r2SCAN meta-GGA predicts that Ca2O2Cl3 in C2/m, #12 has a volume of the conventional unit cell of 305.9 Å³, a number of formula units Z of 2 and a volume per atom of 21.85 Å³.
r2SCAN meta-GGA predicts that CdNbPt2 in P4/mmm has a volume of the conventional unit cell (Z = 1) of 66.51 Å³.
HISS predicts that HfVGa in Imma, #74 has a volume of the conventional unit cell (Z = 4) of 196.4 Å³ and a volume per atom of 16.37 Å³.
GFN1-xTB (tight binding) predicts that Ga2Al2P3Sb in Cmm2, #35 has a volume of the conventional unit cell (16 atoms) of 366.3 Å³.
WC predicts that TlCl in Fm-3m, #225 has a volume of the conventional unit cell of 249.0 Å³ and a number of atoms in the cell of 8.
r2SCAN meta-GGA gives NaMg4Tl4Pb in P4/m, #83 a volume of the conventional unit cell (Z = 1) of 245.6 Å³.
MACE-MPA-0 (machine-learned potential) predicts that PdFe15 in Pm-3m, #221 has a volume of the conventional unit cell of 194.3 Å³ and a number of formula units Z of 1.
HSE06+D3(BJ) gives HfTe in P4/nmm, #129 (remark: doubtful: it relaxed to a cell whose proportions differ from the given one's by over 8%) a volume of the conventional unit cell (4 atoms) of 88.37 Å³.
r2SCAN meta-GGA gives MgHgZn2S4 in I-42m, #121 a volume of the conventional unit cell of 348.5 Å³, a number of atoms in the cell of 16 and a volume per atom of 21.78 Å³.
r2SCAN meta-GGA gives Pb2HgSnTe4 in R3m, #160 a volume of the conventional unit cell (hexagonal axes, 24 atoms) of 783.8 Å³ and a volume per atom of 32.66 Å³.
PET-OMat-S (machine-learned potential) gives Ge2Sb2Se2Te3 in Cm, #8 a volume of the conventional unit cell (Z = 2) of 545.6 Å³ and a volume per atom of 30.31 Å³.
vdW-DF-cx predicts that FrKI2 in R-3m, #166 has a volume of the conventional unit cell (hexagonal axes) of 614.8 Å³ and a number of atoms in the cell of 12.